Calculated properties

formula, space group, system, method, result
In3Au2Mg8, "Cmmm, no. 65", -, DFT-r2SCAN, interband part of Im ε(ω) at a photon energy of 3 eV 11; interband part of Im ε(ω) at a photon energy of 5 eV 1.9
ZrGeTe4, Cmc21, at 300 K, r2SCAN+rVV10, lattice thermal conductivity along the a axis within a single 100 nm grain 4.8 W/m-K; lattice contribution to the thermal conductivity along b within one grain of size 100 nm 0.47 W/m-K; κL along c in a single 100 nm grain 1.6 W/m-K